1. NaAsS2 [C2/c]: r2SCAN+rVV10 volume of the conventional unit cell (Z = 4) 351.0 Å³
2. NbTa3 [Fm-3m]: DFT-PBE volume of the unit cell 291.9 Å³, number of formula units Z 4
3. HfYN2 [R-3m]: DFT (r2SCAN) conventional cell volume (hexagonal axes, 12 atoms) 154.4 Å³
4. cubic RbBH4 [F-43m]: HSE06+D3 unit cell volume 315.8 Å³, number of atoms in the cell 24
5. HfCs2ClBr5 [I4mm]: TPSSh volume of the unit cell (18 atoms) 703.3 Å³
6. SnSe3 [P21/m]: PET-MAD-S 1.6 (machine-learned potential) unit cell volume (8 atoms) 225.7 Å³
7. SnTiSr2O6 [P4/mmm]: DFT-PBE volume of the conventional unit cell (10 atoms) 130.2 Å³, volume per atom 13.02 Å³
8. Rh2GdSi2 [I4/mmm]: rVV10 conventional cell volume 169.5 Å³, number of formula units Z 2
9. zinc selenide: LAK volume of the unit cell 190.8 Å³, number of formula units Z 4
10. Mg4SeTe3 [I-42m]: PET-OMAD-S (machine-learned potential) unit cell volume 502.1 Å³, number of formula units Z 2, volume per atom 31.38 Å³
11. Sr3CaMn2O6(OH)2 [P1]: r2SCAN+rVV10 cell volume V (16 atoms) 191.8 Å³
12. WNi2Os [Pmmn]: DFT (r2SCAN) cell volume V 101.0 Å³, number of formula units Z 2
13. GaNiCr4S8 [F-43m]: DFT (r2SCAN) unit cell volume 974.6 Å³, number of formula units Z 4, volume per atom 17.40 Å³
14. Ca6CoPdTi2O12 [R32]: DFT-PBEsol (remark: doubtful: a missing or small moment may come from starting with too little spin, or none) unit-cell volume (hexagonal axes, Z = 3) 786.3 Å³
15. WTiO5 [Amm2]: DFT-PBEsol volume of the unit cell 180.2 Å³, number of atoms in the cell 14
16. AuCoBa4 [C2/m]: DFT (LDA) volume of the conventional unit cell (Z = 2) 450.6 Å³
17. Ga5InTe3Se3 [Cm]: PET-OMAD-S+D3(BJ) (machine-learned potential) unit cell volume 620.0 Å³, number of formula units Z 2
18. Cu2MgSiS4 [Pmn21]: DFT (r2SCAN) volume of the unit cell (16 atoms) 297.4 Å³, volume per atom 18.59 Å³
19. HgTe [P42/mnm]: MS0 cell volume V (8 atoms) 289.9 Å³
20. AlVO2(BO3) [P-1]: r2SCAN+U unit cell volume (16 atoms) 139.5 Å³
21. CdNa2SiSe2S2 [C2]: PET-OMAD-S (machine-learned potential) volume of the conventional unit cell 348.4 Å³, number of formula units Z 2
22. InPNi2O6 [R3]: DFT-PBEsol conventional cell volume (hexagonal axes, Z = 3) 288.3 Å³, volume per atom 9.611 Å³
23. Sc2GeS [P6_3/mmc]: MACE-MPA-0 (machine-learned potential) volume of the unit cell 158.3 Å³, number of atoms in the cell 8
24. Sn3CuTi5 [P6_3/mcm]: DFT-PBE unit-cell volume (Z = 2) 324.7 Å³, volume per atom 18.04 Å³
25. PtCu2Ir2 [C2/m]: PET-OMat-S (machine-learned potential) unit cell volume (10 atoms) 138.7 Å³
26. SnMn2S4 [Cmmm]: PET-OMat-S (machine-learned potential) unit-cell volume (14 atoms) 282.1 Å³
27. V5MnSi2 [P-4m2]: DFT (r2SCAN) conventional cell volume (8 atoms) 99.36 Å³
28. Al3Co4Si [P4/mmm]: PET-OMat-S (machine-learned potential) unit cell volume (Z = 1) 91.03 Å³, volume per atom 11.38 Å³
29. ordered GaSb0.4As0.6 [I-4m2]: PET-MAD-S 1.6 (machine-learned potential) cell volume 503.4 Å³, number of atoms in the cell 20, volume per atom 25.17 Å³
30. GeSi2 [Imma]: Tersoff (force field) cell volume V 250.2 Å³, number of formula units Z 4, volume per atom 20.85 Å³
31. Li2BaSi [P6_3/mmc]: PET-MAD-S 1.6 (machine-learned potential) unit cell volume (8 atoms) 193.9 Å³
32. Co13Zr3Sc2 [P3m1]: DFT (LDA) unit cell volume (18 atoms) 220.3 Å³, volume per atom 12.24 Å³